First-principles data

With r2SCAN, we obtain for VCrAl (C2/m) a me* (DOS) of 7.1 mₑ, an effective density of states in the conduction band at 300 K of 4.7e+20 cm⁻³, a separation between the lowest conduction band and the next one of the same spin of 0.14 eV, an effective mass of holes of 2.2 mₑ, a hole DOS mass mdh of 5.7 mₑ and a NV (300 K) of 3.4e+20 cm⁻³.
Calculations on Rb3AgCu2Cl8 (P-3m1) with r2SCAN+rVV10 yield a shortest Cu–Cl bond length of 2.16 Å, a shortest Ag–Cl bond length of 2.61 Å and a shortest Rb–Cl bond length of 3.11 Å.
With r2SCAN, we obtain for Fe5Pt (#123) a local magnetic moment on Pt of 0.56 Bohr magnetons.
Calculations on RbLiCrO4 (#173) with r2SCAN yield a dimensionless Fröhlich coupling strength for electrons of 11.6 and an average LO phonon energy of 40 meV.
Calculations on LaCmAu2 (#57) with r2SCAN yield a computed band-gap energy of 0.00 eV.
Calculations on Ca2Pt3InGe4 (P-4m2) with r2SCAN yield a mean Bader charge on calcium atoms of 1.45 e, a mean Bader charge on platinum atoms of -1.23 e, a mean Bader charge on indium atoms of 0.45 e and a mean Bader charge on germanium atoms of 0.09 e.
Calculations on Sn2Sb2Te3S2 (Cm) with r2SCAN yield a lattice parameter along the a axis of 13.70 Å, a unit cell dimension b of 6.011 Å, a length of lattice vector c of 9.626 Å, a density of 5.381 g/cm3, an average nearest-neighbor distance of 2.754 Å and a cell angle beta (conventional cell) of 133.8 deg.
With HSE06, we obtain for NaNiInCl6 (P-31c) a computed minimum vertical gap between the valence and conduction bands of 4.87 eV.
With r2SCAN shifted to the HSE06 gap, we obtain for SrPb2O2Se (#11) a refractive index extrapolated to infinite wavelength of 2.52, an optical dielectric constant of 6.33, a n(589 nm) of 2.77, a zero-frequency electronic birefringence Δn(0) of 0.173, a refractive-index anisotropy at 589 nm of 0.259 and an Abbe number (νd) of 6.5.
Calculations on BaFeP2O7 (#14) with HSE06 yield a computed band-gap energy of 4.24 eV.
With r2SCAN, we obtain for Hf2VSi2 (#127) a maximum ρλ over the transport axes of 36.3 ×10⁻¹⁶ Ω m².
Calculations on CdTe (spin-paired calculation) with r2SCAN+rVV10 yield a G-modulus of 13.6 GPa and an elastic modulus (E) of 36.9 GPa. When CdTe (F-43m) is measured, the shear modulus is 14.2 GPa and the Young's modulus is 37.3 GPa.